ordered TiSn0.5Ge0.5O4 [Cmm2]; PET-MAD-S 1.6 (machine-learned potential); cell volume (24 atoms): 253.2 Å³
kappa-AlCo3C; PET-OMat-S (machine-learned potential); cell volume: 51.42 Å³; number of formula units Z: 1
diamond (carbon); DFT-LDA; cell volume: 44.28 Å³; number of atoms in the cell: 8
IrAu intermetallic [Pm-3m]; BLYP; cell volume: 34.62 Å³; number of atoms in the cell: 2
Ni2CuAl3 intermetallic [Cmmm]; HISS; cell volume: 144.6 Å³; number of formula units Z: 2
Ca2Ir3Pb intermetallic [R-3m]; MACE-MPA-0 (machine-learned potential); cell volume (hexagonal axes, Z = 3): 360.5 Å³
La4Ge3 [I-43d]; r2SCAN+rVV10; cell volume (Z = 4): 816.5 Å³
Sr4Mg4Co3Sn(PO4)8 [P1]; r2SCAN+U; cell volume: 629.7 Å³; number of formula units Z: 1
SnGe [P63mc]; PET-OMAD-S (machine-learned potential); cell volume: 114.0 Å³; number of formula units Z: 2
sodium zinc aluminum antimonide NaZnAlSb2 [I-4m2]; HSEsol; cell volume: 263.0 Å³; number of formula units Z: 2
CuIn2PSe2 [I-4m2]; BLYP+SOC; cell volume: 329.6 Å³; number of atoms in the cell: 12
In6N2P2SbAs [P1]; PET-MAD-S 1.6 (machine-learned potential); cell volume (12 atoms): 280.7 Å³; volume per atom: 23.39 Å³
lithium magnesium fluoride Li2Mg3F8 [C2/m]; r2SCAN meta-GGA; cell volume: 280.8 Å³; number of formula units Z: 2; volume per atom: 10.80 Å³
ordered Mg0.75Cd0.25O [P-43m]; SevenNet-0 (machine-learned potential); cell volume (8 atoms): 107.4 Å³
CSe2 [P42/mnm]; HSE06+D3; cell volume: 213.0 Å³; number of formula units Z: 2
cerium copper germanide CeCuGe [P63/mmc]; AM05; cell volume (6 atoms): 117.4 Å³; volume per atom: 19.56 Å³
Mg2PdH4 [I4/mmm]; r2SCAN meta-GGA; cell volume (Z = 2): 127.5 Å³
ZrTi [Pnma]; r2SCAN meta-GGA; cell volume: 163.0 Å³; number of formula units Z: 4
magnesium indium fluoride MgInF5 [C2/c]; r2SCAN+rVV10; cell volume (28 atoms): 362.0 Å³
CaRuGa2 [P4/mmm]; WC; cell volume (4 atoms): 70.11 Å³
cesium rubidium sulfide CsRbS2 [Pmc21]; r2SCAN meta-GGA; cell volume: 264.0 Å³; number of formula units Z: 2
ordered Cd0.5Zn0.5SnO3 [P-1]; r2SCAN meta-GGA; cell volume: 251.6 Å³; number of atoms in the cell: 20
ordered InP0.2As0.8 [I-4m2]; optB86b-vdW; cell volume: 567.0 Å³; number of atoms in the cell: 20
SnGe2Te3 [Cm]; GGA-PBE; cell volume: 363.2 Å³; number of atoms in the cell: 12; volume per atom: 30.27 Å³
iron gallium antimonide Fe6GaSb3 [P63/m]; r2SCAN meta-GGA; cell volume (20 atoms): 341.8 Å³
CoCrO(AsO4) [C2/c]; PBE+U; cell volume (Z = 4): 385.6 Å³
PbTiO2S [P4/mmm]; r2SCAN meta-GGA; cell volume (Z = 1): 76.68 Å³
C15H18Cl2O3 [P-1]; r2SCAN+rVV10; cell volume (76 atoms): 719.7 Å³
Cr5Sn [Cmmm]; PET-OMat-S (machine-learned potential); cell volume (Z = 2): 155.6 Å³
CSi3 [P2/m]; optB88-vdW; cell volume: 122.4 Å³; number of atoms in the cell: 8; volume per atom: 15.30 Å³
ordered Sr2InZn3Sn1.5Ge2.5 [Fmm2]; r2SCAN+rVV10; cell volume: 1821 Å³; number of atoms in the cell: 80; volume per atom: 22.77 Å³
magnesium platinum indium germanide Mg4Pt2InGe [P-6m2]; r2SCAN meta-GGA; cell volume: 149.4 Å³; number of formula units Z: 1; volume per atom: 18.67 Å³